- NiGd2BaO5 (space group #71), for T = 300 K: r2SCAN+U frequency below which heat is carried (50%) 65 cm-1, frequency below which heat is carried (90%) 274 cm-1
- alpha-Al2O3, Mg atom occupying an Al lattice site paired with a La atom occupying an Al lattice site: HSE06 (remark: the host may rearrange around La_Al–Mg_Al(+1); another spin is within 0.1 eV) net spin moment (charge +1) 2 μB
- LaPt3Ga2 (space group P6/mmm), (10-11) surface: r2SCAN surface energy 1.27 J/m²
- TlCoSi (space group #11): HSE06 energy of formation 0.22 eV per atom
- Sn4IrMg (space group #140): r2SCAN states at the Fermi level 0.45 per eV per atom
- Zr6C3N2 (space group #12): r2SCAN bulk modulus 204 GPa
- loellingite FeAs2 (010)/m-LaVO4 (010): r2SCAN+rVV10 with HSE06 band edges valence offset (film less substrate) 2.86 eV, conduction offset (film less substrate) -0.93 eV
- BeZn3S4 (space group #121), interstitial H: HSE06 transition level above valence band (+1/-1) 2.18 eV, transition level below conduction band (+1/-1) 1.82 eV
- NaLi2Mg6Ga3Te12 (space group P1): r2SCAN+rVV10 density 4.20 g/cm³, energy above competing phases 76 meV/atom, cohesive energy 3.06 eV/atom
- LiZn(CO3)(OH) (space group Pmn21), neutral Zn vacancy, Zn-rich: r2SCAN unrelaxed formation energy 7.26 eV
- C18H26N2O20Yb2 (space group #2): r2SCAN+rVV10 shifted to the HSE06 gap refractive index at 589 nm (at 52° from b) 1.47, refractive index at 589 nm (at 38° from b) 1.62, refractive index at 589 nm (at 38° from a) 1.65
- RbCsTe (space group #129), +3% (001) biaxial strain, out-of-plane dimension fixed: PBEsol+D3(BJ)-ATM lowest optical phonon at the zone centre (negative if imaginary) 40.92 cm⁻¹, mean electronic relative permittivity 3.602, long-wavelength refractive index (mean over directions) 1.898, birefringence (extraordinary less ordinary index) -0.004
- Al4CoU (space group #189): r2SCAN nearest neighbours (Co–Al) 2.33 Å, nearest neighbours (U–Co) 2.77 Å
- RuNi2S4 (space group #74): r2SCAN mean Bader basin volume (Ni) 10.9 Å³, mean Bader basin volume (Ru) 13.2 Å³, mean Bader basin volume (S) 18.3 Å³
- Cu2SrGeS4 (space group #121): DD-r2SCANH with spin-orbit coupling theoretical band gap 2.10 eV [experimental value: Cu2SrGeS4 (trigonal): band gap = 2.8 eV]
- CoMnCaGe2 (space group #119): r2SCAN+SOC spin magnetisation 0.31 T